Calculated properties

1. FeNi6Al intermetallic (space group P4/mmm, no. 123): r2SCAN net moment 6.18 μB/formula unit
2. InPbBi2 intermetallic (space group P-6m2, no. 187): r2SCAN net moment 0.00 μB/formula unit
3. HfCoBi intermetallic (space group Pmma, no. 51): r2SCAN+rVV10 net moment 0.00 μB/formula unit
4. CrFBr2 (space group Immm): rev-vdW-DF2 (remark: other calculations of this phase find no net moment) net moment 3.0 μB/formula unit
5. CuReO4 (copper rhenium oxide) (space group Pbcn, no. 60): r2SCAN+U+rVV10 net moment 0.00 μB/formula unit
6. orthorhombic CrB: r2SCANh (remark: in its own antiferromagnetic order) net moment 0.00 μB/formula unit
7. Mg4CdZnN4 (space group R-3m): r2SCAN net moment 0.00 μB/formula unit
8. ScV3O6 (space group R3): r2SCAN (remark: other calculations of this phase find no net moment) net moment 6.0 μB/formula unit
9. Ti2C (titanium carbide) (space group I4_1/amd, no. 141): r2SCAN net moment 0.00 μB/formula unit
10. Co2AlB (space group Fm-3m): r2SCAN net moment 0.00 μB/formula unit
11. Ti2Co6B (space group Fm-3m): r2SCAN net moment 2.93 μB/formula unit
12. TbCuSi (space group P63/mmc): r2SCAN (remark: 4f moments left out) net moment 0.00 μB/formula unit
13. K2OsO4 (potassium osmium oxide) (space group P-62m, no. 189): HSE06 net moment 0.00 μB/formula unit
14. SrAcCuSe3 (space group Cmcm): HSE06 net moment 0.00 μB/formula unit
15. LaFe2Si (space group R-3m): PBEsol+SOC (remark: other calculations of this phase find no net moment) net moment 2.73 μB/formula unit
16. TiRhPt6 intermetallic (space group P4/mmm, no. 123): r2SCAN net moment 0.00 μB/formula unit
17. Cs17Pr18AuS36 (space group Amm2): HSEsol (remark: 4f moments left out) net moment 0.00 μB/formula unit
18. CaCu4P2 (calcium copper phosphide) (space group P4_2/mnm, no. 136): r2SCAN net moment 0.00 μB/formula unit
19. Te2S5 (space group C2, no. 5): r2SCAN+rVV10 net moment 0.00 μB/formula unit
20. MnRu2Al intermetallic (space group R-3m, no. 166): rev-vdW-DF2 net moment 0.00 μB/formula unit
21. Ti3Mo2N5 (titanium molybdenum nitride) (space group R-3m, no. 166): r2SCAN net moment 0.00 μB/formula unit
22. Mg3BiAs2P (space group P-3m1): r2SCAN+rVV10 net moment 0.00 μB/formula unit
23. Co2PtNiAl2 (space group P4mm): r2SCAN+SOC (remark: another spin order may be lower) net moment 1.56 μB/formula unit
24. Fe2Co3Ga intermetallic (space group C2/m, no. 12): r2SCAN (remark: another spin order may be lower) net moment 10.78 μB/formula unit
25. ZnNi9Si2AsO16 (space group R-3m, no. 166): r2SCAN+U (remark: the magnetic order is undecided) net moment 0.00 μB/formula unit
26. NaAgFeF6 (sodium silver iron fluoride) (space group P4_2nm, no. 102): r2SCAN+U net moment 4.00 μB/formula unit
27. Be6B2C3 (space group P-3m1, no. 164): r2SCAN net moment 0.00 μB/formula unit
28. KSr2Be2(BC4O12)(CO3)2 (space group C2, no. 5): r2SCAN net moment 0.00 μB/formula unit
29. Ni2PtMn intermetallic (space group P4/mmm, no. 123): SCAN net moment 5.50 μB/formula unit
30. Hg2V2OF6 (space group I41/amd): r2SCAN net moment 0.01 μB/formula unit
31. V2Ni3 intermetallic (space group Cmcm, no. 63): HSE03 (remark: other calculations of this phase find no net moment) net moment 3.58 μB/formula unit
32. CrMnB8 (chromium manganese boride) (space group P2/m, no. 10): LAK net moment 0.78 μB/formula unit